With DFT-r2SCAN, we obtain for orthorhombic Co1 Hf1 Zn2 (space group Pmmn) a conventional cell volume (8 atoms) of 116.6 Å³.
With DFT-r2SCAN, we obtain for tetragonal Mg1 O6 W1 Zr1 (space group P4$_{2}$nm) a unit cell volume of 209.2 Å³, a number of formula units Z of 2 and a volume per atom of 11.62 Å³.
Calculations on cubic Ba1 Bi24 Pd8 (space group Pm-3) with r²SCAN+rVV10 yield a volume of the conventional unit cell of 963.6 Å³, a number of formula units Z of 1 and a volume per atom of 29.20 Å³.
With DFT-r2SCAN, we obtain for K2Zn(SO4)2·6H2O (space group P21/c) a volume of the unit cell (62 atoms) of 646.7 Å³.
With rigid-ion Morse (force field), we obtain for monoclinic calcium zirconate (space group Cm) a unit cell volume (Z = 6) of 400.9 Å³.
Calculations on orthorhombic Hg1 I1 P1 Zn1 (space group Pmm2) with DFT (LDA) yield a volume of the conventional unit cell of 107.9 Å³ and a number of atoms in the cell of 4.
With DFT-r2SCAN, we obtain for monoclinic Al1 Bi4 Ga1 Sb6 (space group Pm) a unit-cell volume of 387.6 Å³ and a number of atoms in the cell of 12.
Calculations on orthorhombic iron monoboride (space group Pnma) with PET-OMat-S (machine-learned potential) yield a volume of the conventional unit cell (Z = 4) of 63.75 Å³.
Calculations on trigonal Hg1 S2 Se1 Zn2 (space group P3m1) with SevenNet-0 (machine-learned potential) yield a unit cell volume (Z = 2) of 280.5 Å³.
With DFT-PBEsol, we obtain for orthorhombic Fe4 Ga1 W3 (space group Pmmm) (remark: doubtful) a cell volume of 101.9 Å³ and a number of formula units Z of 1.
Calculations on Sn2SiGe2 (space group R3m) with DFT-PBEsol yield a volume of the conventional unit cell (hexagonal axes, 30 atoms) of 802.1 Å³.
With DFT-r2SCAN, we obtain for tetragonal B2 Ga1 In1 N4 (space group I-42m) a cell volume of 147.6 Å³, a number of formula units Z of 2 and a volume per atom of 9.225 Å³.